First-principles data

When Rb2CdGeTe4 in I-42m is calculated with r2SCAN, harmonic, at constant volume, the constant-volume heat capacity at 298 K (r2SCAN, harmonic approximation) is 195.2 J/(mol K).
When La3Zn22 in I41/amd is calculated with r2SCAN meta-GGA, the convex hull distance ΔE_hull is 0.0 meV/atom, the crystal binding energy relative to isolated atoms is 2.08 eV atom⁻¹, the N(E_F) is 0.29 per eV per atom, the Sommerfeld parameter γ from the bare DOS at E_F is 17.2 mJ/(mol K²) and the mass per unit volume is 7.39 g/cm³.
When SnGe2O6 in C2/c is calculated with PBEsol, harmonic, at constant volume, the harmonic C_v(298 K) from PBEsol is 163.8 J/(mol K).
We ran r2SCAN meta-GGA on Ni3AuN in Pm-3m and found that its convex hull distance ΔE_hull is 0.0 meV/atom, its crystal binding energy relative to isolated atoms is 4.48 eV atom⁻¹, its N(E_F) is 0.77 per eV per atom, its Sommerfeld parameter γ from the bare DOS at E_F is 9.05 mJ/(mol K²), its mass per unit volume is 11.71 g/cm³ and its ΔE_f with SOC is -0.051 eV atom⁻¹.
When AuTeO4 in P2_1/c, monoclinic is calculated with r2SCAN meta-GGA, the convex hull distance ΔE_hull is 72 meV/atom, the crystal binding energy relative to isolated atoms is 3.43 eV atom⁻¹, the N(E_F) is 0.06 per eV per atom, the Sommerfeld parameter γ from the bare DOS at E_F is 0.84 mJ/(mol K²), the mass per unit volume is 8.87 g/cm³ and the ΔE_f with SOC is -0.579 eV atom⁻¹.
When Nb2OTe2 in P21/m is calculated with PET-MAD, harmonic, at constant volume, on a structure that the potential relaxed and DFT didn't, the harmonic phonon heat capacity at 298 K calculated with a machine-learned potential is 112.5 J/(mol K).
We ran r2SCAN meta-GGA on Sc5Co2Ge in I4/mcm, tetragonal and found that its convex hull distance ΔE_hull is 74 meV/atom, its crystal binding energy relative to isolated atoms is 4.56 eV atom⁻¹, its N(E_F) is 0.77 per eV per atom, its Sommerfeld parameter γ from the bare DOS at E_F is 14.64 mJ/(mol K²) and its mass per unit volume is 4.51 g/cm³.
We ran r2SCAN meta-GGA on Y2PdZn in P4/mmm, tetragonal and found that its convex hull distance ΔE_hull is 11 meV/atom, its crystal binding energy relative to isolated atoms is 4.10 eV atom⁻¹, its N(E_F) is 0.55 per eV per atom, its Sommerfeld parameter γ from the bare DOS at E_F is 5.20 mJ/(mol K²) and its mass per unit volume is 6.60 g/cm³.
We ran PBEsol+DMFT on Hf2TiCN2 in I4/mmm, tetragonal and found that its Sommerfeld coefficient γ is 3.816 mJ/(mol K²).
When Mg2PdAg in Fm-3m, cubic is calculated with r2SCAN meta-GGA, the lowest zone-centre optic mode frequency (negative when imaginary) is 95.37 1/cm, the mean linear expansion coefficient α at 300 K is 17.72 ppm/K, the mode-averaged Grüneisen parameter at T = 300 K is 1.978, the heat capacity C_p at 300 K is 97.64 J/(mol K) and the entropy at 298.15 K is 142.92 J/(mol K).
We ran PET-OMAD-S (machine-learned potential) on Sr2AuAs in Fm-3m and found that its lowest zone-centre optic mode frequency (negative when imaginary) is 62.64 1/cm, its mean linear expansion coefficient α at 300 K is 19.86 ppm/K, its mode-averaged Grüneisen parameter at T = 300 K is 1.763, its heat capacity C_p at 300 K is 101.04 J/(mol K) and its entropy at 298.15 K is 192.24 J/(mol K).
When Ti2Nb3Mo2 in C2/m is calculated with r2SCAN meta-GGA, the convex hull distance ΔE_hull is 46 meV/atom, the crystal binding energy relative to isolated atoms is 5.74 eV atom⁻¹, the N(E_F) is 1.13 per eV per atom, the Sommerfeld parameter γ from the bare DOS at E_F is 18.69 mJ/(mol K²) and the mass per unit volume is 7.94 g/cm³.